{"formula": "Ba2Pt4Ga3Al", "sg": "P-4m2", "xc": "r2SCAN meta-GGA", "mean Bader basin volume (Ba) [Å³]": 23.9, "mean Bader basin volume (Pt) [Å³]": 27.0, "mean Bader basin volume (Ga) [Å³]": 15.1, "mean Bader basin volume (Al) [Å³]": 8.9}
{"formula": "Rb2HgGeO4", "sg": "I-4", "xc": "r2SCAN meta-GGA", "mean Bader basin volume (Rb) [Å³]": 24.4, "mean Bader basin volume (Hg) [Å³]": 21.9, "mean Bader basin volume (Ge) [Å³]": 8.4, "mean Bader basin volume (O) [Å³]": 16.3}